{"formula": "TiCu2", "sg": "Cmcm", "xc": "DFT (r2SCAN)", "phonon entropy at 50 K [J/(mol K)]": 6.0, "phonon entropy at 100 K [J/(mol K)]": 26.1, "phonon entropy at 200 K [J/(mol K)]": 64.5, "phonon entropy at 298 K [J/(mol K)]": 91.5, "phonon entropy at 600 K [J/(mol K)]": 141.9, "phonon entropy at 1000 K [J/(mol K)]": 179.7}